r2SCAN predicts that Ca4Ni3(CN)2C (C2/m) has a nearest-neighbour C–N distance of 1.28 Å, a nearest-neighbour Ni–C distance of 1.75 Å, a nearest-neighbour Ca–N distance of 2.36 Å and a nearest-neighbour Ca–C distance of 2.57 Å.
r2SCAN+U+rVV10 gives RbCrCl3 (#2) a nearest-neighbour Cr–Cl distance of 2.39 Å and a nearest-neighbour Rb–Cl distance of 3.34 Å.
r2SCAN gives Cd4ZnO5 (#160) a nearest-neighbour Zn–O distance of 1.94 Å and a nearest-neighbour Cd–O distance of 2.18 Å.
r2SCAN+rVV10 predicts that Sr2InTeSe5 (#36) has a nearest-neighbour In–Se distance of 2.57 Å, a nearest-neighbour Te–Se distance of 2.59 Å and a nearest-neighbour Sr–Se distance of 3.13 Å.
r2SCAN predicts that BaCo2GeP (#107) has a nearest-neighbour Co–P distance of 2.17 Å, a nearest-neighbour Co–Ge distance of 2.32 Å and a nearest-neighbour Ba–P distance of 3.33 Å.
r2SCAN predicts that CaIn8 (I4/mmm) has a closest In–In contact distance of 3.22 Å and a nearest-neighbour Ca–In distance of 3.38 Å.
r2SCAN predicts that Sc4Sb3 (C2/m) has a nearest-neighbour Sc–Sb distance of 2.84 Å.
r2SCAN predicts that Ba2CmSbO6 (#148) has a nearest-neighbour Sb–O distance of 2.00 Å, a Cm–O nearest-neighbor distance of 2.31 Å and a nearest-neighbour Ba–O distance of 2.81 Å.